- HfIrSiTe6 (No. 149): r2SCAN+rVV10 magnetic moment 0.00 μB/formula unit
- BaMnSO (No. 11): r2SCAN+rVV10 magnetic moment 0.00 μB/formula unit
- Ba2TiNbO6 (No. 141): r²SCAN magnetic moment 0.00 μB/formula unit
- CeCuAl (No. 189): PBE magnetic moment 0.67 μB/formula unit
- AgBaTeF (No. 129): r²SCAN magnetic moment 0.00 μB/formula unit
- TmTe (Fm-3m): r2SCAN+rVV10 (remark: 4f moments left out) magnetic moment 0.00 μB/formula unit
- MnSiO3 (No. 14): revPBE (remark: in its own antiferromagnetic order) magnetic moment 0.00 μB/formula unit
- Co5As2 (No. 185): r²SCAN magnetic moment 5.47 μB/formula unit